Computed values

| Crystal | Symmetry | Case | Method | Remark | Result |
|---|---|---|---|---|---|
| tetragonal Ni6GaAs | P4/mmm | - | r2SCAN meta-GGA | - | plasma frequency 2.14 eV; rms Fermi velocity 1.87 ×10⁵ m/s; resistivity times mean free path 22.5 ×10⁻¹⁶ Ω m²; lowest plasma frequency 1.96 eV; highest plasma frequency 2.22 eV; resistivity times mean free path along best axis 21.0 ×10⁻¹⁶ Ω m² |
| Pnnm NiSb2(110) on Fd-3m ZnAl2O4(110) | - | - | r2SCAN+rVV10 | this method failed a lab check: work of separation | work of separation 0.96 J/m² |
| orthorhombic DyNiC2 | Amm2 | - | r2SCAN meta-GGA | - | permittivity at 633 nm (ε1) 7.7; permittivity at 633 nm (ε2) 17 |
| rhombohedral Tl2Cu3NpF12 | R-3m | - | r2SCAN+U+rVV10 | - | volume 17 Å³ per atom |
| monoclinic CuHgInTe3 | Cm | (010) surface | r2SCAN+rVV10 | - | surface semilocal electron affinity 4.49 eV; surface semilocal ionisation energy 4.66 eV |
| orthorhombic ZnInON | Pmc2_1 | - | r2SCAN meta-GGA | - | energy above hull 51 meV/atom; cohesive energy 3.69 eV/atom; density 6.38 g/cm³ |
| monoclinic strontium zinc tungstate (Sr2ZnWO6) | P2_1/c | T/K = 600 | r2SCAN meta-GGA | - | frequency below which heat is carried (50%) 68 cm-1; frequency below which heat is carried (90%) 404 cm-1 |
| monoclinic SrCa2Ni3Si6 | C2/m | - | r2SCAN+rVV10 | - | density of states within about 0.4 eV of the Fermi level 0.320 states/eV per atom; energy of mixing from SrNiSi2 and CaNiSi2 in the R-3m structure 5.558 meV/atom |
| Cr2WSe5 | P-3 | - | r2SCAN+rVV10 | - | volume 21 Å³ per atom |
| rhombohedral RbPaTe2 | R-3m | - | r2SCAN+rVV10 | - | sizes of spin moments (with spin-orbit coupling, Pa) 1.39 μB |
| CoNi3Zn | P21/m | - | r2SCAN meta-GGA | - | field gradient Vzz (Co) 0.75 ×10²¹ V/m²; field gradient's asymmetry (Co) 0.84; quadrupole coupling size (Co) 7.63 MHz; highest NQR line (Co) 1.51 MHz; field gradient Vzz (Zn) -0.15 ×10²¹ V/m²; field gradient's asymmetry (Zn) 0.63 |
| Zn4TeSe3 | R3m | Al on Zn's site, site 3a at 0 0 0 | r2SCAN+rVV10 with HSE06 band edges | - | transition level above valence band (+1/0) 1.50 eV; transition level below conduction band (+1/0) 0.02 eV |